Calculated properties

BaCaAg$_2$AsP [C2/m, No. 12]
functional: MACE-MPA-0 (machine-learned potential)
lowest q = 0 optical phonon frequency ν$_{opt}$ (minus sign if imaginary): 51.07 cm-1

Tl$_3$Y$_2$NpS$_6$ [C2/m, No. 12]
functional: hybrid DFT (HSE06)
computed direct gap E$_g$^dir: 2.36 eV

hexagonal BaTiO3 [P63/mmc]
functional: DFT (r2SCAN)
ΔE$_f$: -3.40 eV per atom
lab value: BaTiO3 (P4mm): formation enthalpy = -1659.8 kJ/mol, or -3.4405 eV/atom (298 K)

SrNiCuAl [R3m, No. 160]
functional: DFT (PBEsol)
atomic volume: 19.9 Å^3/atom

Sn$_3$WTe$_5$ [Pc, No. 7]
functional: HSE06+D3
bandgap calculated with spin–orbit coupling (SOC): 1.11 eV
theoretical density: 7.76 g/cc
energy relative to competing phases: 45 meV atom⁻¹

V4SiTe8 [F-43m]
functional: r2SCAN+rVV10
remark: has imaginary modes
most imaginary phonon frequency: -158 cm-1
highest lattice vibrational frequency: 303 cm-1

amorphous Sm0.9Nb0.1O1.6 on 4H-SiC
functional: DFT (r2SCAN)
remark: a learned potential made the glass
gate insulator density ρ$_{ins}$: 6.79 g/cc
ε$_{inf}$ (insulator): 4.02

CaMg$_4$Au [Pmma, No. 51]
functional: DFT (r2SCAN)
44 component of the elastic stiffness tensor in Voigt notation: 34.9 GPa
55 component of the elastic stiffness tensor in Voigt notation: 23.9 GPa
66 component of the elastic stiffness tensor in Voigt notation: 42.4 GPa

NaH3Se2O6 [P21/c]
functional: DFT (r2SCAN)
m$_h$* (∥ a): 3.8 m_e
hole mass along the b-axis: 4.3 m_e
m$_h$* (⊥ ab plane): 11 m_e

BeP$_2$ (beryllium diphosphide) [C2/c, No. 15], point defect Si$_\text{P}$, site 4e at 0 0.56 0.25, in the growth that favours it most
functional: r2SCAN with HSE06 band edges
formation energy (E$_F$ = E$_g$/2): 1.47 eV

TlIn$_2$Sn$_2$Cl$_7$ [C2/m, No. 12]
functional: r2SCAN+rVV10
ΔE$_{hull}$: 101 meV atom⁻¹
crystal binding energy relative to isolated atoms: 3.07 eV per atom
theoretical density: 3.95 g/cc
formation energy with SOC: -1.064 eV per atom

C$_7$H$_{14}$AgF$_3$O$_3$S$_4$Si [P2$_1$, No. 4]
functional: r2SCAN+rVV10
average net Bader charge per F atom: -0.68 e

BaSr$_2$Ag$_2$ [P4/mbm, No. 127]
functional: DFT (r2SCAN)
atomic volume: 36.1 Å^3/atom

Ta$_2$PtS$_5$ [Cmcm, No. 63]
functional: r2SCAN+rVV10
average QTAIM atomic volume of Pt: 19.3 Å³
average QTAIM atomic volume of Ta: 11.7 Å³
average QTAIM atomic volume of S: 24.3 Å³

Ni$_2$MnV$_3$(PO$_4$)$_6$ [P1, No. 1]
functional: r2SCAN+U
ΔE$_{hull}$: 35 meV atom⁻¹
theoretical density: 3.50 g/cc

Bi$_{17}$W$_3$O$_{33}$ [P1, No. 1]
functional: r2SCAN+U
hole eff. mass (6° from [10$\bar{1}$]): 2.0 m_e
hole eff. mass (11° from [111]): 10 m_e
hole eff. mass (10° from [1$\bar{1}$1]): 24 m_e

K$_4$Na$_2$AsBi [P$\bar{6}$m2, No. 187]
functional: DFT (r2SCAN)
atomic volume: 35.9 Å^3/atom

trigonal HfSe$_2$(0001)/palmierite-type Ba$_3$V$_2$O$_8$(0001) heterointerface
functional: r2SCAN+rVV10 with HSE06 band edges
valence band offset of HfSe$_2$ with respect to Ba$_3$V$_2$O$_8$: 0.145 eV
conduction band offset of HfSe$_2$ with respect to Ba$_3$V$_2$O$_8$: -4.20 eV

Tl2AgScCl6 [R-3]
functional: DFT (r2SCAN)
r2SCAN gap without SOC: 3.42 eV

HfTiCoNi [F$\bar{4}$3m, No. 216]
functional: DFT (r2SCAN)
density of states at the Fermi energy: 0.76 per eV per atom

CaMg$_2$TeO$_6$ [R3, No. 146], at 600 K
functional: DFT (r2SCAN)
lattice contribution to the thermal conductivity along a within one grain of size 100 nm: 3.0 W/(m K)
κ$_L$ along b in a single 100 nm grain: 3.0 W/(m K)
lattice contribution to the thermal conductivity along c within one grain of size 100 nm: 2.5 W/(m K)

CoPd [Cmmm, No. 65]
functional: r2SCAN+SOC
orbital magnetic moment of cobalt with spins along the b axis: 0.093 μ_B
orbital moment μ$_L$ of Co for spins parallel to the a axis: 0.081 μ_B

AgZr$_2$(PO$_4$)$_3$ (silver zirconium phosphate) [R$\bar{3}$c, No. 167]
functional: DFT (r2SCAN)
principal component of the electric field gradient at the silver site: -3.57 ×10²¹ V/m²
electric field gradient asymmetry η at the silver nucleus: 0.00
principal component of the electric field gradient at the zirconium site: -0.72 ×10²¹ V/m²
electric field gradient asymmetry η at the zirconium nucleus: 0.03
magnitude of the Zr quadrupole coupling constant: 3.07 MHz
frequency of the uppermost Zr NQR line: 0.920 MHz

HfRu$_2$Zn [P4/mmm, No. 123]
functional: DFT (r2SCAN)
modulus of rigidity: 93.3 GPa
Young's modulus of elasticity: 243 GPa
transverse contraction ratio: 0.30
theoretical density: 12.2 g/cc
bulk modulus under hydrostatic loading: 205 GPa
universal elastic anisotropy (A$_U$): 0.05

amorphous La0.6Al0.4O1.5 on Ge
functional: DFT (r2SCAN)
remark: a learned potential made the glass; this method failed its lab check
gate insulator density ρ$_{ins}$: 5.110 g/cc
ε$_{inf}$ (insulator): 3.589

Sc$_4$SnSiC$_2$ [P$\bar{6}$m2, No. 187]
functional: DFT (r2SCAN)
ω$_p$: 4.81 eV
r.m.s. Fermi speed: 8.79 ×10⁵ m/s
ρλ: 20.2 ×10⁻¹⁶ Ω m²
smallest intraband plasma frequency: 0.49 eV
maximum plasma frequency: 5.88 eV
resistivity–mean free path product along the best axis: 13.5 ×10⁻¹⁶ Ω m²

Rb3InSb2 [Ibam]
functional: hybrid DFT (HSE06)
computed direct gap E$_g$^dir: 1.25 eV
bandgap calculated with spin–orbit coupling (SOC): 1.11 eV
computed direct band gap with SOC: 1.11 eV

Mg$_3$Hf$_2$TiN$_6$ [C2/m, No. 12]
functional: DFT (r2SCAN)
hole eff. mass (24° from [101]): 0.45 m_e
hole mass along the b-axis: 0.53 m_e
hole eff. mass (18° from [10$\bar{1}$]): 1.8 m_e

Rb2MgSnCl6 [Fm-3m]
functional: r2SCAN+rVV10 shifted to the HSE06 gap
lowest photon energy with direct absorption coefficient α$_{dir}$ ≥ 10 μm⁻¹: 4.30 eV
direct optical absorption coefficient α at λ = 589 nm: 0.00 per μm
ideal solar cell efficiency η (thickness L = 0.5 μm, direct absorption): 0.0 %

Ta5Si3 on InGaP2(001)
functional: DFT (r2SCAN)
interface energy: 0.88 J m⁻²

CaSc2ZrO6 [R3], at 7.5 GPa
functional: DFT (r2SCAN)
lattice parameter a: 5.420 angstrom
cell length c: 14.12 angstrom
theoretical density: 4.399 g/cc
mean distance to the closest neighbouring atom: 2.058 angstrom
shortest center-to-vertex distance in the O coordination polyhedron: 2.014 angstrom
distance from oxygen to the furthest atom in its first coordination sphere: 2.434 angstrom

Zr3Sn2Se8 [C2/m]
functional: r2SCAN+rVV10
44 component of the elastic stiffness tensor in Voigt notation: 23.9 GPa
55 component of the elastic stiffness tensor in Voigt notation: 21.9 GPa
66 component of the elastic stiffness tensor in Voigt notation: 4.1 GPa
15 component of the elastic stiffness tensor in Voigt notation: 0.7 GPa
25 component of the elastic stiffness tensor in Voigt notation: 1.1 GPa
35 component of the elastic stiffness tensor in Voigt notation: -1.7 GPa